DFT results

DFT-r2SCAN predicts that Sc6Al2N (space group Fm-3m) (element: H) has a mean binding energy of H in the voids of 0.82 eV, a swelling on filling with H of -0.3 % and an energy above rivals once filled with H of 73 meV per atom.